Simulation summary

We ran r²SCAN on Rb2PdC2 [P-3m1] and found that its vib. entropy (50 K) is 39.5 J/(mol K), its vib. entropy (100 K) is 83.5 J/(mol K), its vib. entropy (200 K) is 143.0 J/(mol K), its vib. entropy (298 K) is 183.5 J/(mol K), its vib. entropy (600 K) is 260.5 J/(mol K) and its vib. entropy (1000 K) is 321.0 J/(mol K).
When LiNbO3-type LiOsO3 [R3c] is calculated with r²SCAN, the vib. entropy (50 K) is 3.5 J/(mol K), the vib. entropy (100 K) is 16.0 J/(mol K), the vib. entropy (200 K) is 51.0 J/(mol K), the vib. entropy (298 K) is 83.5 J/(mol K), the vib. entropy (600 K) is 157.0 J/(mol K) and the vib. entropy (1000 K) is 217.5 J/(mol K).
When ThCr2Si2-type SrRh2As2 is calculated with r²SCAN, the vib. entropy (50 K) is 24.0 J/(mol K), the vib. entropy (100 K) is 68.5 J/(mol K), the vib. entropy (200 K) is 138.5 J/(mol K), the vib. entropy (298 K) is 184.5 J/(mol K), the vib. entropy (600 K) is 269.5 J/(mol K) and the vib. entropy (1000 K) is 332.5 J/(mol K).
When YCu4Al8 [I4/mmm] is calculated with r²SCAN, the vib. entropy (50 K) is 18 J/(mol K), the vib. entropy (100 K) is 90 J/(mol K), the vib. entropy (200 K) is 238 J/(mol K), the vib. entropy (298 K) is 348 J/(mol K), the vib. entropy (600 K) is 563 J/(mol K) and the vib. entropy (1000 K) is 725 J/(mol K).
When CuAl2Si2O7F2 [Pnma] is calculated with r²SCAN, the vib. entropy (50 K) is 6 J/(mol K), the vib. entropy (100 K) is 31 J/(mol K), the vib. entropy (200 K) is 106 J/(mol K), the vib. entropy (298 K) is 185 J/(mol K), the vib. entropy (600 K) is 372 J/(mol K) and the vib. entropy (1000 K) is 536 J/(mol K).
When 1H-CaAlSi is calculated with r²SCAN, the vib. entropy (50 K) is 6.6 J/(mol K), the vib. entropy (100 K) is 25.5 J/(mol K), the vib. entropy (200 K) is 60.0 J/(mol K), the vib. entropy (298 K) is 85.2 J/(mol K), the vib. entropy (600 K) is 134.4 J/(mol K) and the vib. entropy (1000 K) is 171.9 J/(mol K).
We ran r²SCAN on L12 CrPt3 [Pm-3m] and found that its vib. entropy (50 K) is 17.2 J/(mol K), its vib. entropy (100 K) is 54.4 J/(mol K), its vib. entropy (200 K) is 111.6 J/(mol K), its vib. entropy (298 K) is 148.8 J/(mol K), its vib. entropy (600 K) is 217.2 J/(mol K) and its vib. entropy (1000 K) is 267.6 J/(mol K).
We ran r²SCAN+rVV10 on BiIn2Se4 [P4/nnc] and found that its vib. entropy (50 K) is 57.4 J/(mol K), its vib. entropy (100 K) is 130.9 J/(mol K), its vib. entropy (200 K) is 233.8 J/(mol K), its vib. entropy (298 K) is 299.6 J/(mol K), its vib. entropy (600 K) is 419.3 J/(mol K) and its vib. entropy (1000 K) is 508.2 J/(mol K).
We ran r²SCAN+U on ZrVSi2O7 [C2] and found that its vib. entropy (100 K) is 35 J/(mol K), its vib. entropy (200 K) is 107 J/(mol K), its vib. entropy (298 K) is 170 J/(mol K), its vib. entropy (600 K) is 321 J/(mol K) and its vib. entropy (1000 K) is 450 J/(mol K).
When C14H10O6U [C2/m] is calculated with r²SCAN+rVV10, the vib. entropy (50 K) is 53 J/(mol K), the vib. entropy (100 K) is 127 J/(mol K), the vib. entropy (200 K) is 257 J/(mol K), the vib. entropy (298 K) is 366 J/(mol K), the vib. entropy (600 K) is 651 J/(mol K) and the vib. entropy (1000 K) is 942 J/(mol K).
In experiments on AlOCl (phase not stated), the standard entropy is 13 cal/(mol K) (298 K). When AlOCl [Pca2_1] is calculated with r²SCAN+rVV10, the vib. entropy (50 K) is 7.8 J/(mol K), the vib. entropy (100 K) is 21.9 J/(mol K), the vib. entropy (200 K) is 45.9 J/(mol K), the vib. entropy (298 K) is 65.4 J/(mol K), the vib. entropy (600 K) is 109.2 J/(mol K) and the vib. entropy (1000 K) is 145.2 J/(mol K).
When CaH2P2O7 [C2/c] is calculated with r²SCAN, the vib. entropy (50 K) is 14 J/(mol K), the vib. entropy (100 K) is 49 J/(mol K), the vib. entropy (200 K) is 119 J/(mol K), the vib. entropy (298 K) is 178 J/(mol K), the vib. entropy (600 K) is 319 J/(mol K) and the vib. entropy (1000 K) is 449 J/(mol K).
When CsPt2Se3 [R-3m] is calculated with r²SCAN+rVV10, the vib. entropy (50 K) is 43.8 J/(mol K), the vib. entropy (100 K) is 100.2 J/(mol K), the vib. entropy (200 K) is 184.8 J/(mol K), the vib. entropy (298 K) is 240.6 J/(mol K), the vib. entropy (600 K) is 342.6 J/(mol K) and the vib. entropy (1000 K) is 418.8 J/(mol K).
We ran r²SCAN on ZnH4C4O4 [C2/c] and found that its vib. entropy (50 K) is 21 J/(mol K), its vib. entropy (100 K) is 57 J/(mol K), its vib. entropy (200 K) is 121 J/(mol K), its vib. entropy (298 K) is 172 J/(mol K), its vib. entropy (600 K) is 299 J/(mol K) and its vib. entropy (1000 K) is 422 J/(mol K).
When Mg4TeSe2S [P-4m2] is calculated with r²SCAN+rVV10, the vib. entropy (50 K) is 32.8 J/(mol K), the vib. entropy (100 K) is 88.8 J/(mol K), the vib. entropy (200 K) is 184.8 J/(mol K), the vib. entropy (298 K) is 254.4 J/(mol K), the vib. entropy (600 K) is 387.2 J/(mol K) and the vib. entropy (1000 K) is 488.0 J/(mol K).
We ran r²SCAN+rVV10 on C4H4Li2O6 [C222_1] and found that its vib. entropy (50 K) is 14 J/(mol K), its vib. entropy (100 K) is 46 J/(mol K), its vib. entropy (200 K) is 115 J/(mol K), its vib. entropy (298 K) is 178 J/(mol K), its vib. entropy (600 K) is 341 J/(mol K) and its vib. entropy (1000 K) is 498 J/(mol K).
We ran r²SCAN on stannite Cu2HgSnS4 and found that its vib. entropy (50 K) is 48.0 J/(mol K), its vib. entropy (100 K) is 112.0 J/(mol K), its vib. entropy (200 K) is 213.6 J/(mol K), its vib. entropy (298 K) is 284.8 J/(mol K), its vib. entropy (600 K) is 418.4 J/(mol K) and its vib. entropy (1000 K) is 518.4 J/(mol K).
We ran r²SCAN on Ba2TiOF6 [Cc] and found that its vib. entropy (50 K) is 27 J/(mol K), its vib. entropy (100 K) is 87 J/(mol K), its vib. entropy (200 K) is 195 J/(mol K), its vib. entropy (298 K) is 276 J/(mol K), its vib. entropy (600 K) is 436 J/(mol K) and its vib. entropy (1000 K) is 560 J/(mol K).
We ran r²SCAN+rVV10 on HfS3 [P2_1/m] and found that its vib. entropy (50 K) is 9.6 J/(mol K), its vib. entropy (100 K) is 32.8 J/(mol K), its vib. entropy (200 K) is 77.2 J/(mol K), its vib. entropy (298 K) is 110.8 J/(mol K), its vib. entropy (600 K) is 176.0 J/(mol K) and its vib. entropy (1000 K) is 226.0 J/(mol K).
When BaAgBiSe3 [P21/m] is calculated with r²SCAN+rVV10, the vib. entropy (50 K) is 52.8 J/(mol K), the vib. entropy (100 K) is 125.4 J/(mol K), the vib. entropy (200 K) is 219.0 J/(mol K), the vib. entropy (298 K) is 276.6 J/(mol K), the vib. entropy (600 K) is 380.4 J/(mol K) and the vib. entropy (1000 K) is 456.6 J/(mol K).
When CuAuGa4 [P4/mmm] is calculated with r²SCAN, the vib. entropy (50 K) is 33.0 J/(mol K), the vib. entropy (100 K) is 91.2 J/(mol K), the vib. entropy (200 K) is 177.6 J/(mol K), the vib. entropy (298 K) is 234.0 J/(mol K), the vib. entropy (600 K) is 336.6 J/(mol K) and the vib. entropy (1000 K) is 412.8 J/(mol K).
We ran r²SCAN+U on Ba4NiO6 [R-3c] and found that its vib. entropy (50 K) is 32 J/(mol K), its vib. entropy (100 K) is 95 J/(mol K), its vib. entropy (200 K) is 209 J/(mol K), its vib. entropy (298 K) is 297 J/(mol K), its vib. entropy (600 K) is 474 J/(mol K) and its vib. entropy (1000 K) is 610 J/(mol K).
We ran r²SCAN on AgTaS3 [Cmcm] and found that its vib. entropy (50 K) is 24.0 J/(mol K), its vib. entropy (100 K) is 55.5 J/(mol K), its vib. entropy (200 K) is 112.5 J/(mol K), its vib. entropy (298 K) is 155.0 J/(mol K), its vib. entropy (600 K) is 237.0 J/(mol K) and its vib. entropy (1000 K) is 300.0 J/(mol K).
When NbAs [P-6m2] is calculated with r²SCAN, the vib. entropy (50 K) is 2.6 J/(mol K), the vib. entropy (100 K) is 13.6 J/(mol K), the vib. entropy (200 K) is 37.6 J/(mol K), the vib. entropy (298 K) is 55.0 J/(mol K), the vib. entropy (600 K) is 88.4 J/(mol K) and the vib. entropy (1000 K) is 113.4 J/(mol K).